Computed values

Boltzmann equation in r²SCAN gives the thallium aluminum telluride TlAlTe2 (I4/mcm) (temperature: 300) a mean width of the phonons, as a share of their frequency, in r2SCAN at 300 K of 22.3 %.